Computed values

crystal	symmetry	case	functional	remark	formation energy [eV]
CoF2	Pa-3	neutral Co vacancy, 24-atom cell, F-rich	GGA-PBEsol	not the ground state	-4.67
monoclinic ICl	Cm	neutral vacancy on the Cl sublattice (1-fold site), I-rich environment, 32 atoms per supercell	HSE06+D3(BJ)	doubtful: it includes the strain energy of another functional's geometry	0.40